Calculated properties

[HSE06 hybrid DFT] AsNO [Cc]: lowest ω_opt(Γ) (< 0 if imaginary) = 179.8 1/cm